Task: estimate the r²SCAN+U result for BrCr2O4P (No. 14).
Answer: bulk modulus 69 GPa

Q: What does r²SCAN+rVV10 give for F4Nb3O5 (No. 12)?
A: The volume is 15.3 Å³/atom.

Task: estimate the DFT-HSE06 result for the Al vacancy adjacent to a substitutional Y impurity at the Al site in AlN (remark: Y_Al–v_Al can rearrange into a lower defect; another spin is within 0.1 eV).
Answer: net spin moment (charge 0) 3 μB

Q: What does DFT-r2SCAN give for δ-AlF6K3 (input symmetry Immm)?
A: The volume is 15.6 Å³/atom.

Q: What does r²SCAN+rVV10 give for C3H3AgN2 (No. 61)?
A: The mean Bader basin volume (Ag) is 22.5 Å³, the mean Bader basin volume (C) is 11.0 Å³, the mean Bader basin volume (N) is 11.7 Å³ and the mean Bader basin volume (H) is 6.1 Å³.

Q: What does r²SCAN+rVV10 give for orthorhombic NiSi(001)/HfO2(100) (Pca2_1)?
A: The shortest distance across is 1.72 Å and the interface dipole is 0.30 eV.

Q: What does r²SCAN+U+rVV10 give for Br6MnPbTl2 (No. 148)?
A: The net moment is 0.00 μB/atom.

Task: estimate the DFT-r2SCAN result for CuS2SeY4 (No. 10).
Answer: elastic constant (C44) 58.6 GPa, elastic constant (C55) 56.1 GPa, elastic constant (C66) 42.0 GPa, elastic constant (C15) -18.3 GPa, elastic constant (C25) 25.7 GPa and elastic constant (C35) -4.6 GPa